- tetragonal SnNi15Hf4 [P4/mmm]: DFT-r2SCAN plasma energy ħω_p 2.15 eV, root mean square (RMS) electron velocity on the Fermi surface 5.04 ×10⁵ m/s, λ × ρ_0 58.9 ×10⁻¹⁶ Ω m², lowest plasma frequency ω_p 1.59 eV, maximum plasma energy ħω_p 2.39 eV, ρλ product along the best axis 45.9 ×10⁻¹⁶ Ω m²